Computed values

HSE predicts that Mo4ZrSc [No. 216] has a unit cell volume (Z = 4) of 430.2 Å³.
GGA-PBEsol gives CaIrRhO6 [P312] a unit cell volume of 112.8 Å³ and a number of atoms in the cell of 9.